{"compound": "tetragonal WOSe2", "space_group": "P4/nbm", "method": "r2SCAN+rVV10", "unit-cell volume [Å³]": 443.2, "number of atoms in the cell": 16}
{"compound": "WMoO4", "space_group": "Cm", "method": "PBE+D3(BJ)", "cell volume [Å³]": 137.6, "number of atoms in the cell": 12}
{"compound": "tetragonal ZnYAlCa", "space_group": "P4mm", "method": "PET-OMat-S (machine-learned potential)", "unit cell volume (Z = 1) [Å³]": 97.15}
{"compound": "face-centered cubic Pt", "method": "MS2", "volume of the conventional unit cell (4 atoms) [Å³]": 59.72}
{"compound": "tetragonal CrS2", "space_group": "I-42d", "method": "r2SCAN+rVV10", "unit cell volume [Å³]": 264.2, "number of formula units Z": 4, "volume per atom [Å³]": 22.02}
{"compound": "IrCoAl2", "space_group": "Fm-3m", "method": "MACE-MPA-0 (machine-learned potential)", "volume of the conventional unit cell [Å³]": 205.3, "number of atoms in the cell": 16}
{"compound": "Tl2PtSe2", "space_group": "Cmmm", "method": "r2SCAN+rVV10", "cell volume [Å³]": 259.8, "number of atoms in the cell": 10}
{"compound": "BaLaMnNbO6", "space_group": "P1", "method": "r2SCAN+U", "cell volume (Z = 1) [Å³]": 136.9}
{"compound": "rhombohedral In2Mg3", "space_group": "R-3m", "method": "DFT-PBEsol", "unit cell volume (hexagonal axes, 15 atoms) [Å³]": 346.1}
{"compound": "tetragonal HfLaKO4", "space_group": "P4/nmm", "method": "DFT (r2SCAN)", "unit cell volume (14 atoms) [Å³]": 220.2, "volume per atom [Å³]": 15.73}
{"compound": "ScPd2Cu", "space_group": "P4/mmm", "method": "hybrid DFT (HSE06)", "unit-cell volume (Z = 1) [Å³]": 60.51}
{"compound": "Co2Ni", "space_group": "Immm", "method": "DFT (r2SCAN)", "unit cell volume (Z = 2) [Å³]": 63.84}